Calculated properties

rhombohedral TiGePTe2 (space group R3m)
functional: LDA
unit cell volume (hexagonal axes): 332.9 Å³
number of formula units Z: 3
volume per atom: 22.19 Å³

tetragonal K4OBrI (space group I4mm)
functional: LDA
unit cell volume (Z = 2): 418.2 Å³

rhombohedral Sb2Te3 (space group R-3m)
functional: LDA
unit cell volume (hexagonal axes): 464.8 Å³
number of atoms in the cell: 15

trigonal InAl3Bi4 (space group P3m1)
functional: PBEsol+SOC
unit cell volume: 268.7 Å³
number of formula units Z: 1
volume per atom: 33.59 Å³